Calculated properties

formula  space group  theory  result
Tl2Cu2SnS4  Fmm2, No. 42  r2SCAN+rVV10  unit cell volume 792.7 Å³; number of atoms in the cell 36
Dy3Rh2PdBi3  P-62m, No. 189  r2SCAN  unit cell volume 203.2 Å³; number of formula units Z 1
Heusler NbRu2Ga  Fm-3m, No. 225  HSE06  unit cell volume (16 atoms) 230.7 Å³; volume per atom 14.42 Å³
W2Mo  Fmmm, No. 69  r2SCAN  unit cell volume (Z = 4) 189.8 Å³; volume per atom 15.82 Å³
Hf2CAs  R3m, No. 160  r2SCAN  unit cell volume (hexagonal axes) 190.3 Å³; number of atoms in the cell 12
Zr3Sc  Pm-3m, No. 221  PBE  unit cell volume 93.07 Å³; number of atoms in the cell 4; volume per atom 23.27 Å³
Fe2In  P-3m1, No. 164  HSE06  unit cell volume (Z = 1) 45.91 Å³
Rh4CuZnGa2  I4mm  r2SCAN  unit cell volume 424.5 Å³; number of formula units Z 4; volume per atom 13.27 Å³